Zn₂GeSe₄ [P4̄2m, #111]
functional: r2SCAN+rVV10
hole Fröhlich polaron binding energy E_pol: 25.3 meV
average LO phonon energy: 27 meV
ε_static (polaron model input): 10.2